Sc₄TiMnCu₆ (space group P-3m1) by DFT-PBEsol -> volume 15 Å^3/atom
Ba₂CaMoO₆ (space group Fm-3m), electron carriers by r2SCAN + spin-orbit coupling -> Seebeck coefficient at 600 K and a carrier concentration of 1e+18 cm⁻³ -693 uV/K, Seebeck coefficient at 600 K and a carrier concentration of 1e+19 cm⁻³ -494 uV/K, Seebeck coefficient at 600 K and a carrier concentration of 1e+20 cm⁻³ -299 uV/K, Seebeck coefficient at 600 K and a carrier concentration of 1e+21 cm⁻³ -126 uV/K
Cs₄VCl₆ (space group P4/mnc) by r2SCAN+U+rVV10 -> magnitude of the V quadrupole coupling constant 2.64 MHz, highest nuclear quadrupole resonance frequency of vanadium 0.566 MHz
SrMg₅Au₂ (space group Immm) by DFT (r2SCAN) -> rigidity modulus 22.0 GPa, modulus of elasticity 57.1 GPa, Poisson's ratio σ 0.30, volumetric mass density 5.28 g/cm³, inverse volume compressibility 46.6 GPa, Ranganathan–Ostoja-Starzewski anisotropy index 0.76
RhIr₂Zn (space group C2/m) by DFT (r2SCAN) -> Fermi-level DOS projected onto Rh 4d orbitals (per eV per Rh atom) 1.10, Fermi-level DOS projected onto Ir 5d orbitals (per eV per Ir atom) 1.11, Fermi-level DOS projected onto Zn 3d orbitals (per eV per Zn atom) 0.030
GaS2 (space group P-1) by r2SCAN + spin-orbit coupling (remark: The undoped crystal's own electrons and holes change the coefficient by 10 μV/K or more up to 10¹⁸ per cm³ at 900 K, and the second set's often at heavier doping and lower temperature too. Those values hang on the gap, and on giving electrons and holes the same relaxation time. r2SCAN usually makes a gap too narrow. HSE06 gives these bands a gap of 2.16 eV) -> relaxation-time-normalized electrical conductivity of the undoped crystal at 900 K 0.0025 ×10¹⁸ per Ω m s
VBrCl (space group P3m1) by r2SCAN+U+rVV10 -> mh (∥ ab) 8.5 m₀, effective hole mass along the crystallographic c axis 36 m₀
YNi₂Si₂ (space group I4/mmm), biaxial ε∥ = +1%, (110) plane by hybrid DFT (HSE06) -> electronic density of states near the Fermi level (within about 0.2 eV) 0.425 states/eV per atom, energy relative to the unstrained structure 2.314 meV per atom, direction-averaged in-plane stress σip (positive for tension) 2.378 GPa
NaLi2YAs2 (space group P-3m1) by r2SCAN0 -> calculated Eg^dir 2.905 eV
NbSi (space group Cmcm) by DFT (r2SCAN) -> principal EFG component Vzz at the Nb site -3.67 ×10²¹ V/m², EFG asymmetry (Nb) 0.71, magnitude of the Nb quadrupole coupling constant 28.4 MHz, highest nuclear quadrupole resonance frequency of niobium 4.53 MHz, principal EFG component Vzz at the Si site -0.77 ×10²¹ V/m², EFG asymmetry (Si) 0.38
Be₂Ge₅N₈ (space group C2/m) by hybrid DFT (HSE06) -> HSE06 lattice thermal conductivity in the a direction at 300 K from the phonon BTE 43.85 W m-1 K-1, lattice thermal conductivity κb at 300 K from HSE06 BTE calculations 57.26 W m-1 K-1, HSE06 κph(300 K) along the crystallographic c axis from the Peierls–Boltzmann equation 64.68 W m-1 K-1, cutoff MFP giving half of the total lattice thermal conductivity at 300 K by the BTE with the HSE06 hybrid functional 337.4 nm, average isotopically pure lattice thermal conductivity at 300 K (BTE, HSE06) 62.54 W m-1 K-1, four-phonon scattering fraction for heat-carrying phonons at 300 K (BTE, HSE06) 1.4 %
R-3m KSmS2(10-14) on I-42d CuBSe2(110) by r2SCAN+rVV10 with HSE06 band edges (remark: 4f levels left out) -> Ev(KSmS₂) - Ev(CuBSe₂) -1.14 eV, Ec(KSmS₂) - Ec(CuBSe₂) -0.39 eV
AcFePtO₆ (space group P312) by r2SCAN+U -> average spin moment per Fe atom including induced moments 3 μ_B
Tb₆IrSe₅(11-1) surface (space group C2/m) by DFT (r2SCAN) -> work function Φ 2.8 eV
Pb₃STeSe (space group C2/m) by hybrid DFT (HSE06) -> calculated Eg^dir 0.876 eV
Cd₃ZnO₄ (space group Pmn2₁), lithium dopant on a cadmium site (Li(Cd)), crystallographic site 4b, atomic coordinates (0.25, 0.33, 0.5) by r2SCAN with HSE06 band edges -> trap depth Ec − Et (+1/0) 1.23 eV, trap level Et − Ev (0/-1) 0.18 eV, trap depth Ec − Et (0/-1) 1.12 eV
Ta₅Al₃ (space group Cmmm) by DFT (r2SCAN) -> average volume of tantalum atoms by Bader partitioning 19.1 Å³
K₂UMoO₆ (space group I4/mmm) by hybrid DFT (HSE06) -> calculated min. direct gap 1.28 eV
3C-carborundum by hybrid DFT (HSE06) -> calculated E_gap 2.2 eV [experimental value: band gap 2.23 eV (3C, 298 K, indirect)]
beta-Y2Si2O7 (space group C2/m) by DFT (LDA) (remark: doubtful: it includes the strain energy of another functional's geometry) -> ΔEf -3.6 eV atom⁻¹
Pb₂Hg₃S₄Se (space group R3m), at the lattice parameters of Pb₂Cd₃S₄Se by DFT (LDA) (remark: doubtful: the gap is so narrow that the bands may be crossed or inverted) -> calculated Eg^dir 0.018 eV
Cu₂ZnSiSe₂S₂(11-1) surface (space group C2) by r2SCAN+rVV10 -> surface energy 0.6 J/m^2
RhAg (space group Pm-3m) by rVV10 -> electronic density of states near the Fermi level (within about 0.2 eV) 1.107 states/eV per atom, ⟨vF⟩ 3.525 10⁵ m/s, spin polarization P close to the Fermi level -71.39 %, largest local spin magnetic moment μ_spin 1.044 μ_B
Mn₂P₄O₁₃ (space group C222₁) by hybrid DFT (HSE06) -> calculated min. direct gap 3.32 eV
Zr3Co2Ge4 (space group C2/m) by DFT (r2SCAN) -> elastic tensor component C44 71.8 GPa, elastic tensor component C55 74.9 GPa, elastic tensor component C66 98.5 GPa, elastic tensor component C15 3.9 GPa, elastic tensor component C25 11.7 GPa, elastic tensor component C35 -24.1 GPa
CsKPbF₆ (space group P3m1), biaxial ε∥ = -2%, (0001) plane by hybrid DFT (HSE06) -> calculated E_gap 5.7 eV
IrPtGe₂ (space group P2₁/m) by DFT (r2SCAN) -> imaginary dielectric function ε2 (interband only) at 0.5 eV 5.8, imaginary dielectric function ε2 (interband only) at 0.75 eV 8.1, imaginary dielectric function ε2 (interband only) at 1 eV 17, imaginary dielectric function ε2 (interband only) at 1.25 eV 17, imaginary dielectric function ε2 (interband only) at 1.5 eV 19, imaginary dielectric function ε2 (interband only) at 2 eV 17
LaSc₂Mg₉ (space group R-3m) by DFT (r2SCAN) -> principal EFG component Vzz at the La site -4.11 ×10²¹ V/m², EFG asymmetry (La) 0.00, magnitude of the La quadrupole coupling constant 20.5 MHz, highest nuclear quadrupole resonance frequency of lanthanum 4.38 MHz, principal EFG component Vzz at the Sc site 0.49 ×10²¹ V/m², EFG asymmetry (Sc) 0.00
ScTi₃ (space group Cmcm) by DFT (r2SCAN) -> calculated E_gap 0.0 eV
GaSb (gallium(III) antimonide), antisite antimony on the gallium sublattice (Sb(Ga)) by r2SCAN+rVV10 with HSE06 band edges -> unpaired-spin count for q = +2 0.00, unpaired-spin count for q = +1 1, unpaired-spin count for q = 0 0.00
Ca₄BiNSe (space group Cmcm) by r2SCAN+rVV10 -> B0 52 GPa
Zr2VCo2Cu (space group P1) by PET-OMat-S (machine-learned potential) -> polycrystalline transverse sound velocity 2.825 km/s, ΘD (elastic) 384.1 K